Q: What does DFT (r2SCAN) give for rhombohedral Sn2SrAs2 (R-3m, no. 166)?
A: The unit cell volume (hexagonal axes, Z = 3) is 420.6 Å³.

Q: What does DFT (PBEsol) give for orthorhombic MgBa5 (Cmmm, no. 65)?
A: The unit cell volume is 606.2 Å³, the number of atoms in the cell is 12 and the volume per atom is 50.52 Å³.